{"formula": "Cd3ZnO4", "sg": "Pmn21", "xc": "a fit to the RPA's screening (on r²SCAN's bands)", "screening wave vector [Å⁻¹]": 1.28}
{"formula": "Ba4Zr3TiO12", "sg": "I4mm", "xc": "a fit to the RPA's screening (on r²SCAN's bands)", "screening wave vector [Å⁻¹]": 1.41}
{"formula": "BiSb3Te6", "sg": "R3m", "xc": "a fit to the RPA's screening (on r²SCAN's bands)", "screening wave vector [Å⁻¹]": 1.16}
{"formula": "Al4B6O15", "sg": "R3", "xc": "a fit to the RPA's screening (on r²SCAN's bands)", "screening wave vector [Å⁻¹]": 1.45}
{"formula": "orthorhombic InCl₃ (indium(III) chloride)", "sg": "Cmcm", "xc": "a fit to the RPA's screening (on r²SCAN's bands)", "screening wave vector [Å⁻¹]": 1.19}
{"formula": "monoclinic Al₄SbSiTe₃", "sg": "C2/m", "xc": "a fit to the RPA's screening (on r²SCAN's bands)", "screening wave vector [Å⁻¹]": 1.13}
{"formula": "tetragonal AgCd₂AlTe₄", "sg": "I4̄", "xc": "a fit to the RPA's screening (on r²SCAN's bands)", "screening wave vector [Å⁻¹]": 1.14}
{"formula": "cubic Zn₃BeSe₄", "sg": "P4̄3m", "xc": "a fit to the RPA's screening (on r²SCAN's bands)", "screening wave vector [Å⁻¹]": 1.24}